DFT results

BaFe2O4 [P6322] was studied in GGA-PBEsol, where its maximum local spin moment equals 3.347 μ_B. Experiment gives BaFe2O4 (Cmc21) an ordered moment of 4.58 μB (for Fe).
Within r2SCAN+U, CuNiF5 [C2, monoclinic] is found to have a magnetic moment per atom of 0.00 μ_B/atom.